crystal & theory & remark & n-type Schottky barrier [eV] & p-type Schottky barrier [eV] \\
\hline
La3S4 on 3C-SiC(001) & r²SCAN with HSE06 band edges & this method failed its lab check & 0.38 & 1.84 \\